Calculated properties

r²SCAN gives YMoON2 (P1) a plasma frequency of 1.96 eV, a rms Fermi velocity of 2.66 ×10⁵ m/s, a resistivity times mean free path of 36.6 ×10⁻¹⁶ Ω m², a lowest plasma frequency of 1.48 eV, a highest plasma frequency of 2.41 eV and a resistivity times mean free path along best axis of 25.4 ×10⁻¹⁶ Ω m².